Calculated properties

We ran r2SCAN on Ga3PdRu2Sc3 (space group P-62m, hexagonal) and found that its states at the Fermi level per eV per atom of its element (Sc 3d) is 0.66, its states at the Fermi level per eV per atom of its element (Ru 4d) is 0.67, its states at the Fermi level per eV per atom of its element (Pd 4d) is 0.16, its states at the Fermi level per eV per atom of its element (Ga 4s) is 0.037 and its states at the Fermi level per eV per atom of its element (Ga 4p) is 0.54.
When ZnAu3Ca6 (space group P21/m, monoclinic) is calculated with r2SCAN, the states at the Fermi level per eV per atom of its element (Ca 3d) is 0.52, the states at the Fermi level per eV per atom of its element (Au 5d) is 0.032 and the states at the Fermi level per eV per atom of its element (Zn 3d) is 0.006.
When Ru3Ta (space group Imm2, orthorhombic) is calculated with r2SCAN, the states at the Fermi level per eV per atom of its element (Ta 5d) is 0.40 and the states at the Fermi level per eV per atom of its element (Ru 4d) is 0.58.
When In2Ag4Ba3 (space group C2/m, monoclinic) is calculated with r2SCAN, the states at the Fermi level per eV per atom of its element (Ba 5d) is 0.77, the states at the Fermi level per eV per atom of its element (Ag 4d) is 0.041, the states at the Fermi level per eV per atom of its element (In 5s) is 0.047 and the states at the Fermi level per eV per atom of its element (In 5p) is 1.11.
When Ba4SrCa3 (space group Pmn21) is calculated with r2SCAN, the states at the Fermi level per eV per atom of its element (Ba 5d) is 0.41, the states at the Fermi level per eV per atom of its element (Sr 4d) is 0.30 and the states at the Fermi level per eV per atom of its element (Ca 3d) is 0.21.
When Ni8Sb (space group I4/mmm, tetragonal) is calculated with r2SCAN, the states at the Fermi level per eV per atom of its element (Ni 3d) is 1.09, the states at the Fermi level per eV per atom of its element (Sb 5s) is 0.096 and the states at the Fermi level per eV per atom of its element (Sb 5p) is 0.21.
When GaLa4TeS2 (space group P2/m, monoclinic) is calculated with r²SCAN+rVV10, the states at the Fermi level per eV per atom of its element (S 3p) is 0.066.
We ran r2SCAN on EuCd(OH)2Cl2 (space group P3m1) and found that its states at the Fermi level per eV per atom of its element (Eu 5d) is 0.040, its states at the Fermi level per eV per atom of its element (Eu 4f) is 2.26, its states at the Fermi level per eV per atom of its element (Cd 4d) is 0.00, its states at the Fermi level per eV per atom of its element (O 2p) is 0.015, its states at the Fermi level per eV per atom of its element (H 1s) is 0.003 and its states at the Fermi level per eV per atom of its element (Cl 3p) is 0.018.
When PdNi2Ca (space group R-3m, rhombohedral) is calculated with r2SCAN, the states at the Fermi level per eV per atom of its element (Ca 3d) is 0.14, the states at the Fermi level per eV per atom of its element (Ni 3d) is 0.87 and the states at the Fermi level per eV per atom of its element (Pd 4d) is 0.20.
We ran r2SCAN on Pt3Ge4 (space group R-3m) and found that its states at the Fermi level per eV per atom of its element (Pt 5d) is 0.20, its states at the Fermi level per eV per atom of its element (Ge 4s) is 0.057 and its states at the Fermi level per eV per atom of its element (Ge 4p) is 0.26.
We ran r2SCAN on Nb3GaBa4O12 (space group Im-3m, cubic) and found that its states at the Fermi level per eV per atom of its element (Ba 5d) is 0.036, its states at the Fermi level per eV per atom of its element (Ga 4s) is 0.003, its states at the Fermi level per eV per atom of its element (Ga 4p) is 0.007, its states at the Fermi level per eV per atom of its element (Nb 4d) is 1.19 and its states at the Fermi level per eV per atom of its element (O 2p) is 0.080.
When Y6CaS8 (space group Fm-3m, cubic) is calculated with r2SCAN, the states at the Fermi level per eV per atom of its element (Ca 3d) is 0.077, the states at the Fermi level per eV per atom of its element (Y 4d) is 0.53 and the states at the Fermi level per eV per atom of its element (S 3p) is 0.054.
We ran r2SCAN on SnCoSb (space group Pmn21, orthorhombic) and found that its states at the Fermi level per eV per atom of its element (Co 3d) is 0.47, its states at the Fermi level per eV per atom of its element (Sn 5s) is 0.029, its states at the Fermi level per eV per atom of its element (Sn 5p) is 0.36, its states at the Fermi level per eV per atom of its element (Sb 5s) is 0.025 and its states at the Fermi level per eV per atom of its element (Sb 5p) is 0.42.
When Al4ZnBa2Ge3 (space group P-4m2, tetragonal) is calculated with r2SCAN, the states at the Fermi level per eV per atom of its element (Ba 5d) is 0.26, the states at the Fermi level per eV per atom of its element (Zn 3d) is 0.007, the states at the Fermi level per eV per atom of its element (Al 3p) is 0.22, the states at the Fermi level per eV per atom of its element (Ge 4s) is 0.054 and the states at the Fermi level per eV per atom of its element (Ge 4p) is 0.11.
When Bi4Pt (space group C2/c, monoclinic) is calculated with r²SCAN+rVV10, the states at the Fermi level per eV per atom of its element (Pt 5d) is 0.19, the states at the Fermi level per eV per atom of its element (Bi 6s) is 0.036 and the states at the Fermi level per eV per atom of its element (Bi 6p) is 0.34.
We ran r2SCAN on Al4Pt3CoY2 (space group P-4m2, tetragonal) and found that its states at the Fermi level per eV per atom of its element (Y 4d) is 0.89, its states at the Fermi level per eV per atom of its element (Co 3d) is 0.70, its states at the Fermi level per eV per atom of its element (Pt 5d) is 0.26 and its states at the Fermi level per eV per atom of its element (Al 3p) is 0.52.